When Ga1 Ir2 Ti1 (Fm-3m) is calculated with rSCAN, the volume of the unit cell (16 atoms) is 230.8 Å³.
We ran r2SCAN on In1 N4 Sc1 Y2 (Pmm2) and found that its volume of the unit cell is 214.6 Å³ and its number of atoms in the cell is 16.
We ran MACE-MPA-0 (machine-learned potential) on Nb1 V1 (Pm-3m) and found that its volume of the unit cell (2 atoms) is 31.44 Å³.
When Br3 Sb1 (C2/m) is calculated with PET-MAD-S 1.6+D3(BJ) (machine-learned potential), the volume of the unit cell is 534.1 Å³, the number of formula units Z is 4 and the volume per atom is 33.38 Å³.
When LuScB4 (Pmmm) is calculated with r2SCAN, the volume of the unit cell (6 atoms) is 63.55 Å³.
When P1 Sr1 (C2/m) is calculated with r2SCAN, the volume of the unit cell (16 atoms) is 502.0 Å³.
When Gd1 Pd3 (Pm-3m) is calculated with BEEF-vdW, the volume of the unit cell is 73.48 Å³ and the number of atoms in the cell is 4.
We ran r2SCAN on ScV2O6 (C2/m) and found that its volume of the unit cell is 240.7 Å³ and its number of formula units Z is 2.
When Be5 Co1 Pd4 (P4/mmm) is calculated with r2SCAN, the volume of the unit cell is 105.6 Å³ and the number of formula units Z is 1.
When NiRh2Al3 (P-3m1) is calculated with PET-OMat-S (machine-learned potential), the volume of the unit cell (6 atoms) is 78.75 Å³.
We ran rVV10 on Si1 Te1 V1 (P4/nmm) and found that its volume of the unit cell (6 atoms) is 118.4 Å³.
When O1 S4 Sn1 Sr3 (Pnma) is calculated with r2SCAN, the volume of the unit cell is 941.0 Å³ and the number of formula units Z is 4.
We ran r2SCAN on Ac1 Al1 O3 (Pm-3m) and found that its volume of the unit cell (Z = 1) is 57.65 Å³ and its volume per atom is 11.53 Å³.
When Bi2 Se1 Si2 (P2/m) is calculated with r2SCAN+rVV10, the volume of the unit cell (20 atoms) is 577.4 Å³ and the volume per atom is 28.87 Å³.
We ran r2SCAN+U on Co1 F4 (Cmce) and found that its volume of the unit cell (20 atoms) is 248.6 Å³.
When CsNaBr2 (P4/nmm) is calculated with PBEsol, the volume of the unit cell is 300.3 Å³ and the number of atoms in the cell is 8.
We ran r2SCAN on Bi1 O4 Ta1 (Cmc2_1) and found that its volume of the unit cell (Z = 4) is 333.5 Å³ and its volume per atom is 13.90 Å³.
When C1 Co2 Cr1 Zn1 (P4/mmm) is calculated with r2SCAN, the volume of the unit cell is 54.60 Å³, the number of atoms in the cell is 5 and the volume per atom is 10.92 Å³.
We ran r2SCAN+rVV10 on Ga1 Se2 Ta4 Te6 (Imm2) and found that its volume of the unit cell (26 atoms) is 668.2 Å³.
We ran r2SCAN on D022 NbAl3 (I4/mmm) and found that its volume of the unit cell is 126.1 Å³, its number of formula units Z is 2 and its volume per atom is 15.76 Å³.
When Au1 Li2 Tl1 (F-43m) is calculated with PBE, the volume of the unit cell is 295.5 Å³ and the number of atoms in the cell is 16.
We ran r2SCAN on Ge4 K8 O17 Zn4 (P2_1) and found that its volume of the unit cell is 999.2 Å³, its number of atoms in the cell is 66 and its volume per atom is 15.14 Å³.
We ran PET-OMat-S (machine-learned potential) on La2 Ni3 Si2 (C2/m) and found that its volume of the unit cell (Z = 2) is 251.5 Å³ and its volume per atom is 17.97 Å³.
We ran PBEsol on Ti3Mo2Al (P4/mmm) and found that its volume of the unit cell (6 atoms) is 93.68 Å³ and its volume per atom is 15.61 Å³.